[DFT-r2SCAN] MgSiAs₂O₈ [#38]: cell volume V (24 atoms) = 268.2 Å³
[PET-OMat-S (machine-learned potential)] Sn2STe [R-3m]: cell volume V (hexagonal axes, 12 atoms) = 344.1 Å³, volume per atom = 28.68 Å³
[DFT-r2SCAN] CuZn2AlTe4 [Pmn21]: cell volume V = 447.8 Å³, number of atoms in the cell = 16
[DFT-r2SCAN] Cu₂ZnSnS₄ [#82]: cell volume V = 317.2 Å³, number of atoms in the cell = 16
[DFT-r2SCAN] Ba₂HfReN₅ [#62]: cell volume V = 605.2 Å³, number of formula units Z = 4
[SevenNet-0 (machine-learned potential)] Ti₄H₃F₅ [#215]: cell volume V = 111.6 Å³, number of formula units Z = 1, volume per atom = 9.297 Å³
[PET-OMAD-S (machine-learned potential)] NaGaGeSeS3 [P1]: cell volume V (Z = 1) = 173.4 Å³
[DFT-r2SCAN] Pb2SSe [R-3m]: cell volume V (hexagonal axes) = 336.5 Å³, number of formula units Z = 3, volume per atom = 28.05 Å³
[DFT-HSE06] Mn₅CuGe₂ [#38] (remark: doubtful): cell volume V = 256.4 Å³, number of atoms in the cell = 16
[DFT-r2SCAN] La₃Al₂Si₄ [#12]: cell volume V = 401.4 Å³, number of formula units Z = 2
[DFT-PBEsol] ZrV₅Ir₂ [#115]: cell volume V (8 atoms) = 113.6 Å³, volume per atom = 14.20 Å³
[DFT-r2SCAN] GaPuF6 [R-3m]: cell volume V (hexagonal axes) = 435.8 Å³, number of atoms in the cell = 24
[DFT-r2SCAN] GdAlO3 perovskite [Pnma]: cell volume V (20 atoms) = 207.2 Å³
[EAM (force field)] Co₂Pt₆Ni [#69]: cell volume V (Z = 4) = 487.9 Å³
[DFT-r2SCAN] Mg2NbN3 [Ama2]: cell volume V (Z = 4) = 386.2 Å³
[DFT-PBEsol] SrPtH₄ [#71]: cell volume V = 142.0 Å³, number of formula units Z = 2, volume per atom = 11.83 Å³
[MS0] Sn3NbN [Pm-3m]: cell volume V = 94.88 Å³, number of atoms in the cell = 5
[DFT-r2SCAN] Be₂SnSiP₄ [#82]: cell volume V = 292.0 Å³, number of formula units Z = 2
[r²SCAN+rVV10] Ba₄SiSb₄ [#137]: cell volume V = 702.0 Å³, number of formula units Z = 2, volume per atom = 39.00 Å³
[DFT-r2SCAN] Fe₂Rh₅Ir [#139]: cell volume V = 216.2 Å³, number of atoms in the cell = 16
[DFT-HSE06] MgAg₂ZrSe₄ [#121]: cell volume V = 442.9 Å³, number of atoms in the cell = 16
[optB86b-vdW] orthorhombic LaInO3 [Pnma]: cell volume V = 282.6 Å³, number of atoms in the cell = 20, volume per atom = 14.13 Å³
[BLYP] SbSBr [#62] (remark: it relaxed far from the starting structure): cell volume V = 509.3 Å³, number of atoms in the cell = 12
[r²SCAN+rVV10] SiAs₄S₈ [#82]: cell volume V = 678.1 Å³, number of formula units Z = 2
[revPBE+D3] MgSiO₃ [#155]: cell volume V (hexagonal axes, Z = 6) = 268.0 Å³, volume per atom = 8.933 Å³
[DFT-r2SCAN] Sr4Mg3Ir2 [C2/m]: cell volume V = 542.3 Å³, number of formula units Z = 2
[DFT-PBEsol] BeZn₂SeTe₂ [#186]: cell volume V (Z = 2) = 288.8 Å³
[DFT-PBE] NbW₂O₈ [#38]: cell volume V (22 atoms) = 262.6 Å³
[DFT-r2SCAN] KNH2 [P21/m]: cell volume V (8 atoms) = 104.9 Å³
[r²SCAN+SOC] LaGa2 [Fd-3m]: cell volume V = 519.3 Å³, number of formula units Z = 8, volume per atom = 21.64 Å³
[DFT (LDA)] In₂PAs [#160]: cell volume V (hexagonal axes) = 624.5 Å³, number of formula units Z = 6
[PBE+U] KFeCrF6 [Imma]: cell volume V = 574.9 Å³, number of formula units Z = 4